According to r2SCAN meta-GGA, ZnInF5 [C2/c] has an energy above the convex hull of 33 meV/atom, a crystal binding energy relative to isolated atoms of 3.86 eV/atom and a theoretical density of 4.84 g/cc. According to r2SCAN meta-GGA, LiPuClF4 [C2/m] has an energy above the convex hull of 9 meV/atom, a crystal binding energy relative to isolated atoms of 4.74 eV/atom, a theoretical density of 5.06 g/cc and a SOC-corrected formation energy of -3.386 eV/atom. According to r2SCAN meta-GGA, RbBeAsO4 [Pna21] has an energy above the convex hull of 0.0 meV/atom, a crystal binding energy relative to isolated atoms of 4.78 eV/atom and a theoretical density of 3.84 g/cc. At the r2SCAN+rVV10 level, AgAl5Te8 [C2] shows an energy above the convex hull of 1 meV/atom, a crystal binding energy relative to isolated atoms of 3.48 eV/atom, a theoretical density of 4.82 g/cc and a SOC-corrected formation energy of -0.478 eV/atom. At the r2SCAN+U level, Al2PuCmO6 [Cm] shows an energy above the convex hull of 5 meV/atom, a theoretical density of 10.06 g/cc and a total magnetization of 2 μB per formula unit. At the r2SCAN meta-GGA level, Cs2Tl3NpO6 [C2/m] shows an energy above the convex hull of 65 meV/atom, a crystal binding energy relative to isolated atoms of 4.22 eV/atom, a theoretical density of 7.49 g/cc and a SOC-corrected formation energy of -1.801 eV/atom. According to r2SCAN meta-GGA, Li4PtHfO6 [C2] has an energy above the convex hull of 21 meV/atom, a crystal binding energy relative to isolated atoms of 5.18 eV/atom, a theoretical density of 7.20 g/cc and a SOC-corrected formation energy of -2.236 eV/atom. At the r2SCAN+rVV10 level, CsCdBr2F [P4/mmm] shows an energy above the convex hull of 58 meV/atom, a crystal binding energy relative to isolated atoms of 3.06 eV/atom and a theoretical density of 5.08 g/cc. According to r2SCAN meta-GGA, LiHfON [P4/mmm] has an energy above the convex hull of 36 meV/atom, a crystal binding energy relative to isolated atoms of 6.25 eV/atom, a theoretical density of 8.74 g/cc and a SOC-corrected formation energy of -2.356 eV/atom. At the r2SCAN meta-GGA level, Ca3SiP4 [Pnma] shows an energy above the convex hull of 99 meV/atom, a crystal binding energy relative to isolated atoms of 4.05 eV/atom and a theoretical density of 2.59 g/cc. According to r2SCAN+U, CsMn4O8 [C2/m] has an energy above the convex hull of 15 meV/atom and a theoretical density of 3.79 g/cc. According to r2SCAN meta-GGA, Gd6SeO12 [R-3] has an energy above the convex hull of 21 meV/atom, a crystal binding energy relative to isolated atoms of 6.32 eV/atom and a theoretical density of 7.70 g/cc.